| Crystal | Symmetry | System | Method | Remark | Result |
|---|---|---|---|---|---|
| tetragonal Sr4AgIn3 | P4/mmm | - | DFT-r2SCAN | - | DOS(EF) 0.55 per eV per atom |
| La2SeS | Pmmn | - | r2SCAN+rVV10 | - | spectral extent of optical hyperbolicity 0.00 eV; interband ε2 averaged over 800–2500 nm 6.5 |
| Ge with an a-Ti0.7Ga0.3O1.85 overlayer | - | - | dielectric-dependent PBE0 | a learned potential made the glass; this method failed its lab check | computed band gap of the dielectric 5.020 eV |
| Ce3MgAlS7 | P63 | - | DFT-r2SCAN | - | magnesium electric field gradient (Vzz) -0.084 ×10²¹ V/m²; Mg quadrupolar asymmetry parameter ηQ 0.00; absolute value of the nuclear quadrupole coupling constant of magnesium 0.406 MHz; highest ν_NQR(Mg) 0.122 MHz; aluminum electric field gradient (Vzz) -0.34 ×10²¹ V/m²; Al quadrupolar asymmetry parameter ηQ 0.00 |
| rhombohedral Mg6Zn7 | R-3m | - | DFT-r2SCAN | - | DOS(EF) 0.29 per eV per atom |
| orthorhombic MnCoAs | Pnma | - | DFT-r2SCAN | metallic, and in good metals electrons carry most of the heat | bulk modulus divided by modulus of rigidity 1.36; longitudinal wave speed cL 4.78 km/s; transverse sound velocity 2.91 km/s; average sound speed v_avg 3.22 km/s; ΘD 405 K; κ_min 1.1 W m-1 K-1 |
| rhombohedral Zn2(BO3)Cl | R-3c | - | DFT-r2SCAN | - | Zn 3d orbital occupancy per atom 9.9; occupied Zn 3d band center relative to the valence band maximum -4.17 eV; B 2p orbital occupancy per atom 1.0; occupied B 2p band center relative to the valence band maximum -4.40 eV; O 2p orbital occupancy per atom 5.2; occupied O 2p band center relative to the valence band maximum -3.06 eV |
| cubic ordered ZnSe0.25S0.75 | P-43m | - | DFT-r2SCAN | - | large-polaron binding energy for holes 39 meV; electron Fröhlich polaron binding energy 20 meV |
| NbNi15Al4 | P4/mmm | - | DFT-r2SCAN | - | niobium electric field gradient (Vzz) 1.35 ×10²¹ V/m²; Nb quadrupolar asymmetry parameter ηQ 0.00; absolute value of the nuclear quadrupole coupling constant of niobium 10.5 MHz; highest ν_NQR(Nb) 1.74 MHz |
| hexagonal LiBa3Ir2O9 | P63/mmc | - | DFT-r2SCAN | without spin-orbit coupling | computed VBM–CBM gap 0.1 eV |
| tetragonal RhPt4Al5 | P4/m | (110)-oriented surface, 9.5 Å film | DFT-HSE06 | doubtful: it includes the strain energy of another functional's geometry | E_surf 1.8 J/m2 |
| hexagonal LaCoZn | P-6m2 | - | LAK | doubtful: a missing or small moment may come from starting with too little spin, or none | volume 22 A^3/atom |
| trigonal AgAl5 | P-3m1 | - | DFT-r2SCAN | - | λ at the reflectance dip 690 nm; R at the reflectance dip 82 % |
| monoclinic Ni3Sn4 (100)/hexagonal GaN (10-10) | - | - | r2SCAN+rVV10 | - | shortest nearest-neighbour distance across the interface 1.90 Å |
| BaCaLa2Te4 | P2/m | - | r2SCAN+rVV10 | - | dNN(La–Te) 3.21 Å; dNN(Ca–Te) 3.25 Å; dNN(Ba–Te) 3.36 Å |
| hexagonal CaPtZn | P-62m | - | DFT-r2SCAN | - | mean Bader effective charge QB of Ca 1.37 e; mean Bader effective charge QB of Pt -1.54 e; mean Bader effective charge QB of Zn 0.17 e |
| tetragonal SrPdSb | I41md | - | r2SCAN+rVV10 | - | average Bader volume of Sr 19.7 Å³; average Bader volume of Pd 27.4 Å³; average Bader volume of Sb 33.0 Å³ |
| trigonal CaPbCr2O8 | P-3m1 | - | DFT-r2SCAN | - | m*_DOS (electrons) 3.3 mₑ; 300 K effective density of conduction-band states NC 1.5e+20 cm^-3; energy separation between the two lowest conduction bands 0.00 eV; hole effective mass mh* 2.8 mₑ; hole DOS effective mass 4.2 mₑ; effective density of states in the valence band at room temperature 2.1e+20 cm^-3 |
| monoclinic Sn2SiO4 | Cc | - | r2SCANh | - | computed smallest direct gap 2.59 eV; computed band gap in the presence of spin-orbit coupling 2.54 eV; density ρ 4.78 g/cm³; ΔE vs. competing phases 149 meV/atom |
| orthorhombic ZnFe(O2)F5 | Imma | - | DFT-HSE06 | - | size of the largest magnetic moment inside any iron atomic sphere 4.13 μ_B; size of the largest magnetic moment inside any oxygen atomic sphere 0.56 μ_B |
| tetragonal Ni4CBi2 | I4/mmm | - | DFT-r2SCAN | - | λ at the reflectance dip 410 nm; R at the reflectance dip 47 % |
| monoclinic Y3Rh2Ga4 | C2/m | - | DFT-r2SCAN | - | rhodium electric field gradient (Vzz) 12.4 ×10²¹ V/m²; Rh quadrupolar asymmetry parameter ηQ 0.49 |
| orthorhombic Mn3Rh13 | Amm2 | - | DFT-r2SCAN | - | DOS(EF) 1.19 per eV per atom |
| monoclinic Ba3Ag3Au | C2/m | - | DFT-r2SCAN | - | average Bader volume of Ba 31.7 Å³; average Bader volume of Ag 35.0 Å³; average Bader volume of Au 33.1 Å³ |
| C17H16Br2N2 | P21 | - | r2SCAN+rVV10 | - | formation energy 0.0 eV atom⁻¹ |
| orthorhombic YLu3Zr2P6 | Amm2 | -1.5% biaxial strain in the (010) plane | PET-OMAD-S (machine-learned potential) | - | lowest optical-branch frequency at the BZ center (negative for an imaginary mode) 56.45 cm^-1 |
| In15GaSn4 | P4/mmm | - | DFT-r2SCAN | - | spectral extent of optical hyperbolicity 0.00 eV; interband ε2 averaged over 800–2500 nm 53 |
| tetragonal CsRbCa2P2 | P4mm | - | DFT (LDA) | - | volume 31 A^3/atom |
| trigonal ordered Zr0.5Ti1.5C | P-3m1 | - | the RPA on formation and cohesion (on r2SCAN's orbitals) | - | cohesive energy in the random-phase approximation 6.29 eV atom⁻¹ |
| I4/mcm TiSb2(110) on Fm-3m GeTe(100) | - | - | r2SCAN+rVV10 | - | shortest nearest-neighbour distance across the interface 2.69 Å; interfacial dipole shift 0.18 eV |
| triclinic Cu2Al2S2TeSe | P1 | - | rSCAN | - | electron effective mass 0.23 mₑ |
| monoclinic Rh3Pt4Cu2 | C2/m | - | DFT-r2SCAN | - | mean Bader effective charge QB of Rh 0.12 e; mean Bader effective charge QB of Pt -0.29 e; mean Bader effective charge QB of Cu 0.38 e |